Simulation summary

CrHg3 (I4/mmm); mBEEF (remark: not the ground state); magnetic moment per formula unit: 0.00 μB
RaNbO3 (P63/mmc); DFT-r2SCAN; total magnetic moment: 0.00 μB/formula unit
Na6LiF7 (R-3); DFT-PBE; magnetic moment: 0.00 μB/formula unit
rubidium chromate (Rb2CrO4) (Pnma); DFT-r2SCAN; total magnetic moment: 0.00 μB per formula unit
Si5N7 (P-1); DFT-r2SCAN; magnetic moment per formula unit: 0.00 μB
YFe6Ga6 (Immm); DFT-r2SCAN; magnetic moment per formula unit: 13.1 μB
NiRhPdGa (F-43m); PBEsol+SOC; magnetic moment: 0.79 μB/formula unit
NbTi2O6 (P-31m); mBEEF; total magnetic moment: 1.00 μB per formula unit